| formula | symmetry | method | result |
|---|---|---|---|
| CoSBr | Pmmn | DFT (LDA) | conventional cell volume (6 atoms) 110.8 Å³ |
| manganese monogermanide (MnGe) | P6/mmm | DFT-PBEsol | conventional cell volume 86.89 Å³; number of atoms in the cell 6 |
| CuNb7 | I4/mmm | DFT-PBEsol | conventional cell volume (16 atoms) 269.6 Å³ |
| vacancy-ordered double perovskite cesium hexachlorotitanate | - | r2SCAN+rVV10 | conventional cell volume (Z = 4) 1045 Å³ |